DFT results

Calculations on Mn3Fe [Amm2] with r²SCAN yield a density of electronic states at εF of 0.96 per eV per atom.
With HSE, we obtain for the (001) surface of NbIr [P21/m] (4.9 Å film) (remark: doubtful: it includes the strain energy of another functional's geometry) a surface energy γ of 2.21 J/m^2.
Calculations on BaMgPtGa₂ [Imm2, orthorhombic] with r²SCAN yield a formation energy from the elements of -0.66 eV atom⁻¹.
With r²SCAN, we obtain for Zr4Si3Ge [Pm] a volume of 17.9 Å³ per atom.